First-principles data

| Compound | Space group | Functional | Result |
|---|---|---|---|
| BaSr3Te4 | Pm-3m, no. 221 | r2SCAN+rVV10 | energy above hull 20 meV/atom; cohesive energy 4.30 eV/atom; density 4.88 g/cm³; formation energy with spin-orbit coupling -2.031 eV/atom |
| BaO2Pt | Cmcm, no. 63 | DFT (r2SCAN) | energy above hull 75 meV/atom; cohesive energy 5.11 eV/atom; density 8.28 g/cm³; formation energy with spin-orbit coupling -1.753 eV/atom |
| ClH2O2Y | P21/m, no. 11 | r2SCAN+rVV10 | energy above hull 0.0 meV/atom; cohesive energy 5.03 eV/atom; density 3.76 g/cm³ |
| CaCuP4O12 | C2/c | r2SCAN+U | energy above hull 10 meV/atom; density 3.05 g/cm³ |